Calculations on ZrMnNiAl5 (I4mm, No. 107) with DFT-r2SCAN yield a log moment slope with log volume of 1.19.